Ba5Sn3 (I4/mcm) | r²SCAN + spin-orbit coupling (remark: The undoped crystal's own electrons and holes change the coefficient by 10 μV/K or more up to 10²⁰ per cm³ at 300 K, up to 10²⁰ at 600 K and up to 10²¹ at 900 K, and the second set's often at heavier doping and lower temperature too. Those values hang on the overlap, and on giving electrons and holes the same relaxation time. r2SCAN can close a real gap. HSE06 gives these bands no gap) | a-axis Seebeck coefficient αa (undoped, T = 300 K) 51 μV/K | a-axis Seebeck coefficient αa (undoped, T = 600 K) 58 μV/K | a-axis Seebeck coefficient αa (undoped, T = 900 K) 52 μV/K | intrinsic c-axis thermopower at 300 K -68 μV/K | intrinsic c-axis thermopower at 600 K -126 μV/K | intrinsic c-axis thermopower at 900 K -145 μV/K
Cu2BaGeS4 (P3121) | r²SCAN + spin-orbit coupling | intrinsic Seebeck coefficient at 900 K -569 μV/K
In2CuAgS4 (I-42m) | HSE06 + spin-orbit coupling | a-axis Seebeck coefficient αa (undoped, T = 600 K) -612 μV/K | a-axis Seebeck coefficient αa (undoped, T = 900 K) -394 μV/K | intrinsic c-axis thermopower at 600 K -645 μV/K | intrinsic c-axis thermopower at 900 K -415 μV/K
C2H6Ag2N12 (C2/c) | r²SCAN + spin-orbit coupling (remark: The undoped crystal's own electrons and holes change the coefficient by 10 μV/K or more up to 10¹⁸ per cm³ at 600 K and up to 10¹⁹ at 900 K, and the second set's often at heavier doping and lower temperature too. Those values hang on the gap, and on giving electrons and holes the same relaxation time. r2SCAN usually makes a gap too narrow. HSE06 gives these bands a gap of 1.70 eV) | thermopower S at 600 K (undoped, direction of second-highest electrical conductivity) 388 μV/K | thermopower S at 900 K (undoped, direction of second-highest electrical conductivity) 320 μV/K | 600 K undoped thermopower along the axis of third-highest σ 713 μV/K | 900 K undoped thermopower along the axis of third-highest σ 496 μV/K